Computed values

NbWTe₄ (P6̄m2) / rev-vdW-DF2 / volume of the conventional unit cell (6 atoms): 155.9 Å³
NaHSe (C2) / r2SCAN / volume of the conventional unit cell (Z = 4): 300.1 Å³
NbIr2Cu (P4/mmm) / PBEsol / volume of the conventional unit cell: 56.61 Å³ / number of atoms in the cell: 4 / volume per atom: 14.15 Å³
NaAu9Zn3 (C2/m) / r2SCAN / volume of the conventional unit cell (Z = 2): 460.2 Å³
TaRuBi (F4̄3m) / PBEsol / volume of the conventional unit cell: 242.8 Å³ / number of formula units Z: 4 / volume per atom: 20.23 Å³
Ca4Al6O13 (I-43m) / MACE-MPA-0 (machine-learned potential) / volume of the conventional unit cell (46 atoms): 702.5 Å³
MgLaYAg (P4mm) / PBEsol / volume of the conventional unit cell: 104.7 Å³ / number of atoms in the cell: 4
Hf₃ZrAu₄Al₄ (Imm2) / PBEsol (remark: doubtful: it relaxed to a cell whose proportions differ from the given one's by over 8%) / volume of the conventional unit cell: 427.2 Å³ / number of formula units Z: 2 / volume per atom: 17.80 Å³
Zn₃In₂Te₆ (Cm) / r2SCAN / volume of the conventional unit cell (Z = 2): 708.6 Å³ / volume per atom: 32.21 Å³
MnFeSi (Cm) / PBEsol / volume of the conventional unit cell (Z = 4): 125.1 Å³
TbNi₂B₆ (Immm) / PBEsol / volume of the conventional unit cell (18 atoms): 159.5 Å³ / volume per atom: 8.860 Å³
SnGeO₂ (Cm) / LDA / volume of the conventional unit cell: 245.4 Å³ / number of formula units Z: 4
K4Au4Se7S (Imm2) / MACE-MPA-0 (machine-learned potential) / volume of the conventional unit cell: 950.7 Å³ / number of formula units Z: 2 / volume per atom: 29.71 Å³
RhSn₂ (Fddd) / PET-MAD-S 1.6 (machine-learned potential) / volume of the conventional unit cell (48 atoms): 962.0 Å³
Cs3PuF7 (Cm) / r²SCAN+U / volume of the conventional unit cell (Z = 2): 520.3 Å³
Cs₂RbRhO₆ (Fm3̄m) / PBEsol / volume of the conventional unit cell (Z = 4): 744.6 Å³
La₅YAu₄Cd₂ (I4mm) / r²SCAN+SOC / volume of the conventional unit cell (24 atoms): 652.5 Å³
BaBiS₃ (Pm3̄m) / r2SCAN / volume of the conventional unit cell (Z = 1): 141.9 Å³
LiCa2MnH6 (Fm-3m) / PBE / volume of the conventional unit cell (Z = 4): 365.6 Å³
Pt₂SiSn (Fdd2) / MACE-MPA-0 (machine-learned potential) (remark: doubtful: it relaxed to a cell whose proportions differ from the given one's by over 8%) / volume of the conventional unit cell: 1145 Å³ / number of formula units Z: 16
W₂MoGe₂Si₄ (C2/m) / PET-OMAD-S (machine-learned potential) / volume of the conventional unit cell: 249.2 Å³ / number of formula units Z: 2
CrB-type CaSi (Cmcm) / PBE / volume of the conventional unit cell: 190.4 Å³ / number of formula units Z: 4 / volume per atom: 23.80 Å³
Cs₂KO(NO₂) (I4cm) / r²SCAN+rVV10 / volume of the conventional unit cell: 651.6 Å³ / number of atoms in the cell: 28
Y₂ScGaN₄ (Pmmm) / r2SCAN / volume of the conventional unit cell: 102.8 Å³ / number of formula units Z: 1
AcBO₃ (Pnma) / r2SCAN / volume of the conventional unit cell: 270.6 Å³ / number of formula units Z: 4
WReTe₄ (P2₁/m) / rev-vdW-DF2 / volume of the conventional unit cell: 308.8 Å³ / number of formula units Z: 2
LaLuAl2O6 (R32) / SevenNet-l3i5 (machine-learned potential) / volume of the conventional unit cell (hexagonal axes, 30 atoms): 319.5 Å³ / volume per atom: 10.65 Å³
PdNi₂AgCu₂ (Cmmm) / HSE06 (remark: doubtful) / volume of the conventional unit cell (12 atoms): 193.0 Å³
SrRhZnGe₂ (I4̄m2) / r2SCAN / volume of the conventional unit cell (Z = 2): 193.9 Å³
Ba₂ZrTaO₆ (Fm3̄m) / r2SCAN / volume of the conventional unit cell (Z = 4): 571.3 Å³
LiSrLaMg3N4 (C2/m) / r2SCAN / volume of the conventional unit cell (40 atoms): 560.4 Å³
LiS (P-1) / PBEsol / volume of the conventional unit cell: 68.96 Å³ / number of atoms in the cell: 4